Simulation summary

orthorhombic Al2Mn3B2 in #65, collinear AFM, moments changing sign from one (100) plane to the next
functional: LDA
remark: doubtful: it includes the strain energy of another functional's geometry
energy relative to the ferromagnetic start: -0.77 meV per Mn atom

triclinic NbMnCdZnO6 in #1, NSP calculation
functional: HISS
energy relative to the ferromagnetic start: 2679 meV per Mn atom